First-principles data

## monoclinic ZrMo5 (space group C2/m)
r2SCAN meta-GGA results
energy above the convex hull: 53 meV/atom
energy of cohesion: 5.65 eV/atom
density of states at the Fermi level: 0.49 per eV per atom
band-structure Sommerfeld coefficient γ_band: 6.90 mJ/(mol K²)
ρ: 9.59 g/cm^3

## VTeF2 (space group P2/c)
r²SCAN+U+rVV10 results
energy above the convex hull: 147 meV/atom
density of states at the Fermi level: 0.20 per eV per atom
band-structure Sommerfeld coefficient γ_band: 1.88 mJ/(mol K²)
ρ: 4.87 g/cm^3
formation energy per atom including spin-orbit coupling: -2.104 eV/atom

## trigonal SbSe2 (space group P-3m1)
r²SCAN+rVV10 results
energy above the convex hull: 57 meV/atom
energy of cohesion: 2.92 eV/atom
density of states at the Fermi level: 0.52 per eV per atom
band-structure Sommerfeld coefficient γ_band: 3.69 mJ/(mol K²)
ρ: 5.83 g/cm^3
formation energy per atom including spin-orbit coupling: -0.177 eV/atom

## tetragonal La2CoZnC (space group P4/mmm)
r2SCAN meta-GGA results
energy above the convex hull: 19 meV/atom
energy of cohesion: 4.58 eV/atom
density of states at the Fermi level: 0.62 per eV per atom
band-structure Sommerfeld coefficient γ_band: 7.25 mJ/(mol K²)
ρ: 6.49 g/cm^3

## Sr3Ag3Au (space group C2/m)
r2SCAN meta-GGA results
energy above the convex hull: 35 meV/atom
energy of cohesion: 2.90 eV/atom
density of states at the Fermi level: 0.53 per eV per atom
band-structure Sommerfeld coefficient γ_band: 8.68 mJ/(mol K²)
ρ: 6.41 g/cm^3
formation energy per atom including spin-orbit coupling: -0.407 eV/atom

## Sc2Pt2GaAl3 (space group Cm)
r2SCAN meta-GGA results
energy above the convex hull: 25 meV/atom
energy of cohesion: 5.16 eV/atom
density of states at the Fermi level: 0.36 per eV per atom
band-structure Sommerfeld coefficient γ_band: 6.80 mJ/(mol K²)
ρ: 7.63 g/cm^3
formation energy per atom including spin-orbit coupling: -1.022 eV/atom

## GdIn (space group P4/mmm)
r2SCAN meta-GGA results
energy above the convex hull: 0.0 meV/atom
energy of cohesion: 3.82 eV/atom
density of states at the Fermi level: 0.60 per eV per atom
band-structure Sommerfeld coefficient γ_band: 2.84 mJ/(mol K²)
ρ: 8.40 g/cm^3

## orthorhombic Sr2Pd5Ag5 (space group Pmmm)
r2SCAN meta-GGA results
energy above the convex hull: 14 meV/atom
energy of cohesion: 3.56 eV/atom
density of states at the Fermi level: 0.25 per eV per atom
band-structure Sommerfeld coefficient γ_band: 7.0 mJ/(mol K²)
ρ: 8.66 g/cm^3

## monoclinic TlCu2SeS2 (space group Cc)
r2SCAN meta-GGA results
energy above the convex hull: 19 meV/atom
energy of cohesion: 3.35 eV/atom
density of states at the Fermi level: 0.47 per eV per atom
band-structure Sommerfeld coefficient γ_band: 6.66 mJ/(mol K²)
ρ: 6.13 g/cm^3
formation energy per atom including spin-orbit coupling: -0.297 eV/atom

## tetragonal TiNbB4 (space group I-4m2)
r2SCAN meta-GGA results
energy above the convex hull: 20 meV/atom
energy of cohesion: 6.91 eV/atom
density of states at the Fermi level: 0.22 per eV per atom
band-structure Sommerfeld coefficient γ_band: 3.12 mJ/(mol K²)
ρ: 5.76 g/cm^3

## tetragonal Pt5AlSb (space group P4/mmm)
r2SCAN meta-GGA results
energy above the convex hull: 0.0 meV/atom
energy of cohesion: 5.51 eV/atom
density of states at the Fermi level: 0.16 per eV per atom
band-structure Sommerfeld coefficient γ_band: 2.59 mJ/(mol K²)
ρ: 15.98 g/cm^3
formation energy per atom including spin-orbit coupling: -0.529 eV/atom

## tetragonal Ra2Cu2AmNbO8 (space group P4/mmm)
r²SCAN+U results
energy above the convex hull: 23 meV/atom
density of states at the Fermi level: 0.11 per eV per atom
band-structure Sommerfeld coefficient γ_band: 3.8 mJ/(mol K²)
ρ: 8.92 g/cm^3
formation energy per atom including spin-orbit coupling: -2.550 eV/atom

## monoclinic Sr2AgSn2 (space group C2/m)
r2SCAN meta-GGA results
energy above the convex hull: 15 meV/atom
energy of cohesion: 3.25 eV/atom
density of states at the Fermi level: 0.37 per eV per atom
band-structure Sommerfeld coefficient γ_band: 4.40 mJ/(mol K²)
ρ: 5.69 g/cm^3
formation energy per atom including spin-orbit coupling: -0.652 eV/atom

## Sr2LaIrO6 (space group P21/c)
r2SCAN meta-GGA results
energy above the convex hull: 34 meV/atom
energy of cohesion: 5.68 eV/atom
density of states at the Fermi level: 0.23 per eV per atom
band-structure Sommerfeld coefficient γ_band: 5.4 mJ/(mol K²)
ρ: 6.79 g/cm^3
formation energy per atom including spin-orbit coupling: -2.525 eV/atom

## tetragonal Zr5Ag (space group P4/mmm)
r2SCAN meta-GGA results
energy above the convex hull: 38 meV/atom
energy of cohesion: 5.23 eV/atom
density of states at the Fermi level: 1.06 per eV per atom
band-structure Sommerfeld coefficient γ_band: 15.00 mJ/(mol K²)
ρ: 7.02 g/cm^3

## tetragonal Hf6CoCu (space group I4/mmm)
r2SCAN meta-GGA results
energy above the convex hull: 51 meV/atom
energy of cohesion: 5.96 eV/atom
density of states at the Fermi level: 0.64 per eV per atom
band-structure Sommerfeld coefficient γ_band: 12.16 mJ/(mol K²)
ρ: 12.89 g/cm^3
formation energy per atom including spin-orbit coupling: -0.115 eV/atom

## monoclinic Ba5Sr (space group Cm)
r2SCAN meta-GGA results
energy above the convex hull: 0.0 meV/atom
energy of cohesion: 2.06 eV/atom
density of states at the Fermi level: 0.38 per eV per atom
band-structure Sommerfeld coefficient γ_band: 5.40 mJ/(mol K²)
ρ: 3.28 g/cm^3

## hexagonal Mg6AuIn2 (space group P-62m)
r2SCAN meta-GGA results
energy above the convex hull: 0.0 meV/atom
energy of cohesion: 2.33 eV/atom
density of states at the Fermi level: 0.37 per eV per atom
band-structure Sommerfeld coefficient γ_band: 7.74 mJ/(mol K²)
ρ: 4.91 g/cm^3
formation energy per atom including spin-orbit coupling: -0.281 eV/atom

## orthorhombic SrZn2GaSi (space group Imm2)
r2SCAN meta-GGA results
energy above the convex hull: 31 meV/atom
energy of cohesion: 2.82 eV/atom
density of states at the Fermi level: 0.20 per eV per atom
band-structure Sommerfeld coefficient γ_band: 2.35 mJ/(mol K²)
ρ: 5.39 g/cm^3

## monoclinic Ag5TeSe6 (space group C2/m)
r2SCAN meta-GGA results
energy above the convex hull: 20 meV/atom
energy of cohesion: 2.73 eV/atom
density of states at the Fermi level: 0.52 per eV per atom
band-structure Sommerfeld coefficient γ_band: 14.8 mJ/(mol K²)
ρ: 7.23 g/cm^3
formation energy per atom including spin-orbit coupling: -0.073 eV/atom

## TlRhIO6 (space group P312)
r2SCAN meta-GGA results
energy above the convex hull: 82 meV/atom
energy of cohesion: 3.44 eV/atom
density of states at the Fermi level: 0.48 per eV per atom
band-structure Sommerfeld coefficient γ_band: 10.17 mJ/(mol K²)
ρ: 7.02 g/cm^3
formation energy per atom including spin-orbit coupling: -0.547 eV/atom

## tetragonal MgCu5Al2 (space group I41/amd)
r2SCAN meta-GGA results
energy above the convex hull: 59 meV/atom
energy of cohesion: 3.72 eV/atom
density of states at the Fermi level: 0.23 per eV per atom
band-structure Sommerfeld coefficient γ_band: 4.40 mJ/(mol K²)
ρ: 6.35 g/cm^3

## hexagonal PrPdHg (space group P-62m)
r2SCAN meta-GGA results
remark: 4f levels left out
energy above the convex hull: 0.0 meV/atom
density of states at the Fermi level: 0.67 per eV per atom
band-structure Sommerfeld coefficient γ_band: 4.77 mJ/(mol K²)
ρ: 10.71 g/cm^3
formation energy per atom including spin-orbit coupling: -0.763 eV/atom

## monoclinic Co2Rh5Pt5 (space group C2/m)
r2SCAN meta-GGA results
energy above the convex hull: 25 meV/atom
energy of cohesion: 5.48 eV/atom
density of states at the Fermi level: 1.08 per eV per atom
band-structure Sommerfeld coefficient γ_band: 30.7 mJ/(mol K²)
ρ: 15.76 g/cm^3
formation energy per atom including spin-orbit coupling: -0.058 eV/atom